Calculated properties

Crystal & Symmetry & System & Theory & Result \\
\hline
TaMoAuAl5 & Pmm2, orthorhombic & biaxially strained by -0.5% in the (100) plane & r²SCAN & longest center-to-vertex distance in the Al coordination polyhedron 3.001 Å; strain perpendicular to the (100) plane 0.469 % \\
Al2BAs3 & Imm2, orthorhombic & - & GGA-PBEsol & longest center-to-vertex distance in the Al coordination polyhedron 2.461 Å \\